Hf2TiO6 (space group P42/mnm)
functional: DFT (r2SCAN)
remark: without LO-TO splitting
highest zone-center phonon: 806 cm⁻¹

Sc$_4$Se$_3$SCl$_4$ (space group Fmm2, orthorhombic), +2% biaxial strain in the (001) plane, other dimensions held
functional: HSE06+D3(BJ)
remark: without LO-TO splitting
highest zone-center phonon: 330 cm⁻¹

ZrNbCN (space group P2$_1$/m, monoclinic)
functional: PET-OMat-S (machine-learned potential)
remark: without LO-TO splitting
highest zone-center phonon: 637 cm⁻¹

CsNiBr$_3$ (space group P6$_3$/mmc, hexagonal)
functional: r2SCAN+U+rVV10
remark: without LO-TO splitting
highest zone-center phonon: 221 cm⁻¹

Sr2Zr7O16 (space group R-3)
functional: hybrid DFT (HSE06)
remark: without LO-TO splitting
highest zone-center phonon: 786 cm⁻¹

MgCdZnO3 (space group P-3m1), -3% uniaxial strain along [0001], other dimensions held
functional: DFT-PBEsol
remark: without LO-TO splitting
highest zone-center phonon: 604 cm⁻¹

ScCu$_4$In (space group F$\bar{4}$3m, cubic), +2.4% uniaxial strain along [001]
functional: hybrid DFT (HSE06)
remark: without LO-TO splitting
highest zone-center phonon: 287 cm⁻¹

Ba$_2$RhCu$_2$ (space group R$\bar{3}$m, rhombohedral)
functional: DFT-PBEsol
remark: without LO-TO splitting
highest zone-center phonon: 219 cm⁻¹